Calculations on Co3PdSi8 (space group C2/m) with DFT (PBEsol) yield a mean distance from the Pd site to its 8 nearest neighbours of 2.457 Å.